First-principles data

According to r²SCAN+rVV10, BaSe₂ (#15) has a magnetic moment of 0.00 μB per formula unit.
At the HISS level, Co₂ErSi₂ (#139) (remark: other calculations of this phase find no net moment) shows a total spin moment per formula unit of 2.98 μB.
According to r2SCAN, GaMnNi₂ (#123) (remark: doubtful: it relaxed to a cell whose proportions differ from the given one's by over 8%) has a total spin moment of 4.77 μB/formula unit.
According to HSEsol, Cu₂Se₄SnSr (#40) has a total spin moment of 0.00 μB per formula unit.